Cs2NpCl6 (space group Fm-3m) was studied in PET-OMat-S+D3(BJ) (machine-learned potential), where its unit cell volume equals 1189 Å³ and its number of formula units Z equals 4.